{"formula": "FeGa", "sg": "P6/mmm", "xc": "DFT-r2SCAN", "shear modulus G [GPa]": 71, "modulus of elasticity [GPa]": 178}
{"formula": "Y5SbBi4", "sg": "Immm, No. 71", "case": "neutral Bi-site vacancy (V_Bi) (site 1 of 2), 30-site supercell, all Δμ = 0 relative to the elemental phases", "xc": "DFT-r2SCAN", "E_f [eV]": 3.22}
{"formula": "AgInSn", "sg": "P42/mmc", "xc": "DFT-PBEsol", "remark": "without LO-TO splitting", "highest Γ-point phonon frequency [cm^-1]": 150}
{"formula": "Y4PtInGe4", "sg": "C2/m", "xc": "DFT-r2SCAN", "total spin magnetic moment with spin-orbit coupling [μB per formula unit]": 0.41}
{"formula": "FeI2Br", "sg": "Imm2", "xc": "r²SCAN+U+rVV10", "iron 3d occupation number per atom": 6.0, "occupied Fe 3d band center relative to the valence band maximum [eV]": -5.86, "iodine 5p occupation number per atom": 5.3, "occupied I 5p band center relative to the valence band maximum [eV]": -1.99, "bromine 4p occupation number per atom": 5.5, "occupied Br 4p band center relative to the valence band maximum [eV]": -1.92}
{"formula": "CaGeN2", "sg": "I-42d", "xc": "DFT-r2SCAN", "calculated Eg [eV]": 3.35}
{"formula": "Ti2N2S", "sg": "P63/mmc, No. 194", "xc": "DFT-r2SCAN", "C_abs/V of a small sphere in water (400–700 nm) [μm²/μm³]": 6.4, "C_abs/V of a small sphere in water (700–1350 nm) [μm²/μm³]": 0.75}
{"formula": "Tl2CaBr4", "sg": "Pbam", "xc": "r²SCAN+rVV10", "me*[001] [mₑ]": 0.33, "conduction-band effective mass along a [mₑ]": 0.82, "b-axis electron effective mass [mₑ]": 2.6}
{"formula": "La3Ga5SiO14", "sg": "P3", "xc": "DFT-r2SCAN", "remark": "without LO-TO splitting", "highest Γ-point phonon frequency [cm^-1]": 958}
{"formula": "MgZn3", "sg": "P63/mmc", "xc": "DFT-r2SCAN", "reflectance dip wavelength [nm]": 520, "reflectance R(λ_dip) [%]": 65}
{"formula": "AgCuFeF6 (silver copper iron fluoride)", "sg": "C2/c, No. 15", "xc": "r²SCAN+U", "density-of-states mass of conduction electrons [mₑ]": 25, "effective DOS Nc (T = 300 K) [cm^-3]": 3.1e+21, "spacing of the two lowest conduction bands in the spin channel of the CBM [eV]": 0.00, "effective mass of a hole (m*h) [mₑ]": 14, "hole density-of-states effective mass [mₑ]": 14, "valence-band effective DOS at 300 K [cm^-3]": 1.3e+21}
{"formula": "InSiS3", "sg": "P-31m, No. 162", "xc": "r²SCAN and r²SCAN+rVV10", "static εr": 11.4}
{"formula": "Sr2CaSn9 intermetallic", "sg": "P4/mmm, No. 123", "xc": "DFT-r2SCAN", "lightness (L*)": 93, "colour parameter a*": -1, "CIELAB b* (+ yellow, − blue)": 2, "CIELAB chroma C*": 3}
{"formula": "silicon(IV) fluoride", "sg": "I-43m, No. 217", "case": "(211) face", "xc": "r²SCAN+rVV10", "surface formation energy [J/m²]": 0.12}
{"formula": "Hf2Cu2Al", "sg": "P4/mbm", "xc": "DFT-r2SCAN", "Cu quadrupolar coupling constant CQ (absolute value) [MHz]": 11.1, "highest pure quadrupole resonance frequency of copper [MHz]": 5.64, "principal EFG component Vzz at the Al site [×10²¹ V/m²]": 1.85, "EFG asymmetry (Al)": 0.00, "Al quadrupolar coupling constant CQ (absolute value) [MHz]": 6.57, "highest pure quadrupole resonance frequency of aluminum [MHz]": 1.97}
{"formula": "HfMnGa2", "sg": "P4/mmm", "xc": "DFT-r2SCAN", "ε2 at 3 eV excluding the intraband (Drude) term": 16, "ε2 at 5 eV excluding the intraband (Drude) term": 10}
{"formula": "SrPd7Bi2P2 (strontium palladium bismuth phosphide)", "sg": "C2/m, No. 12", "xc": "DFT-r2SCAN", "density of states at the Fermi energy [per eV per atom]": 0.40}
{"formula": "ScNi5Al4", "sg": "P4/mmm", "case": "(110) surface, 4.1 Å film", "xc": "DFT-HSE06", "calculated Eg [eV]": 0.00}
{"formula": "Ag3VO4", "sg": "I-42m", "case": "holes", "xc": "HSE06 with spin–orbit coupling", "Seebeck coefficient α for a doping density of 1e+18/cm³ at 300 K [μV/K]": 664, "Seebeck coefficient α for a doping density of 1e+19/cm³ at 300 K [μV/K]": 466, "Seebeck coefficient α for a doping density of 1e+20/cm³ at 300 K [μV/K]": 274, "Seebeck coefficient α for a doping density of 1e+21/cm³ at 300 K [μV/K]": 112}
{"formula": "BiAs7S12", "sg": "Pm", "xc": "rev-vdW-DF2", "remark": "doubtful", "harmonic average of the effective mass of holes over crystal directions [mₑ]": 2.205}
{"formula": "double perovskite Sr2SmSbO6", "case": "Sm-site vacancy (V_Sm)", "xc": "r²SCAN with HSE06 band edges", "FWHM at 300 K of the luminescence from electron capture by a centre of charge -2 [eV]": 0.70}
{"formula": "Ca2RhCu3Ge4 (calcium rhodium copper germanide)", "sg": "P-4m2, No. 115", "xc": "DFT-r2SCAN", "free-carrier plasma frequency [eV]": 5.10, "rms band velocity at the Fermi level [×10⁵ m/s]": 6.21, "ρ0 × λ [×10⁻¹⁶ Ω m²]": 12.7, "lowest plasma frequency ωp [eV]": 3.22, "plasma frequency along the direction where it is highest [eV]": 5.82, "figure of merit ρλ along the optimal transport axis [×10⁻¹⁶ Ω m²]": 9.74}
{"formula": "Zr4SnC2", "sg": "Cmcm", "xc": "DFT-r2SCAN", "worst-axis ρ0λ [×10⁻¹⁶ Ω m²]": 32.3}
{"formula": "C10H9N3O2", "sg": "P21, No. 4", "xc": "r²SCAN+rVV10", "hull distance [meV/atom]": 220, "crystal binding energy relative to isolated atoms [eV atom⁻¹]": 5.10, "theoretical density [g/cm3]": 1.51}
{"formula": "MnCrS4 (manganese chromium sulfide)", "sg": "P-3m1, No. 164", "case": "2/2 superlattice", "xc": "HLE17", "near-Fermi-level density of states (DOS, window half-width ≈ 0.4 eV) [states/eV per atom]": 0.411, "spin polarization ratio near the Fermi energy [%]": 65.72, "maximum local spin moment [μB]": 3.360}
{"formula": "amorphous W0.57Ti0.35Zn0.08", "xc": "DFT-r2SCAN", "remark": "a learned potential made the glass; some cells are partly ordered", "mass per unit volume [g/cm3]": 12.8}
{"formula": "Sr2NiPdP2 (strontium nickel palladium phosphide)", "sg": "P-6m2, No. 187", "xc": "DFT-r2SCAN", "Fermi-level spin polarization [%]": -36}
{"formula": "Zr4Pt2O (zirconium platinum oxide)", "sg": "Fd-3m, No. 227", "xc": "DFT-r2SCAN", "ε2 at 0.5 eV excluding the intraband (Drude) term": 56, "ε2 at 0.75 eV excluding the intraband (Drude) term": 37, "ε2 at 1 eV excluding the intraband (Drude) term": 32, "ε2 at 1.25 eV excluding the intraband (Drude) term": 28, "ε2 at 1.5 eV excluding the intraband (Drude) term": 25, "ε2 at 2 eV excluding the intraband (Drude) term": 19}
{"formula": "Mg2HfS4", "sg": "P4122", "xc": "DFT-r2SCAN", "hull distance [meV/atom]": 17, "crystal binding energy relative to isolated atoms [eV atom⁻¹]": 4.80, "theoretical density [g/cm3]": 3.93, "spin-orbit-corrected formation energy per atom [eV atom⁻¹]": -1.714}
{"formula": "La2ScInN (lanthanum scandium indium nitride)", "sg": "P4/mmm, No. 123", "xc": "DFT-PBEsol", "volume per atom [Å3/atom]": 23.3}
{"formula": "CaMg2CuAu4 intermetallic", "sg": "R-3m, No. 166", "xc": "DFT-r2SCAN", "ε2 at 0.5 eV excluding the intraband (Drude) term": 67, "ε2 at 0.75 eV excluding the intraband (Drude) term": 50, "ε2 at 1 eV excluding the intraband (Drude) term": 55, "ε2 at 1.25 eV excluding the intraband (Drude) term": 41, "ε2 at 1.5 eV excluding the intraband (Drude) term": 23, "ε2 at 2 eV excluding the intraband (Drude) term": 13}
{"formula": "Ba2SrI6 (barium strontium iodide)", "sg": "P-62m, No. 189", "xc": "r²SCAN+rVV10", "avg. on-site spring constant k of Ba [N/m]": 46, "avg. on-site spring constant k of Sr [N/m]": 47, "avg. on-site spring constant k of I [N/m]": 43}